* MoErO4Cl (#12): r2SCAN vibrational free energy (50 K) 62 meV/atom, vibrational free energy (100 K) 59 meV/atom, vibrational free energy (200 K) 46 meV/atom, vibrational free energy (298 K) 24 meV/atom, vibrational free energy (600 K) -80 meV/atom, vibrational free energy (1000 K) -272 meV/atom
* RuHf2Si2 (#12): r2SCAN interband ε2 (0.5 eV) 39, interband ε2 (0.75 eV) 43, interband ε2 (1 eV) 33, interband ε2 (1.25 eV) 25, interband ε2 (1.5 eV) 19, interband ε2 (2 eV) 20
* PuCe3Li3S8 (#166): r2SCAN volume 23.6 Å³/atom
* C10H10N4NiS4 (#15): HSE06 calculated least direct gap 1.76 eV, calculated band gap with spin-orbit coupling 1.75 eV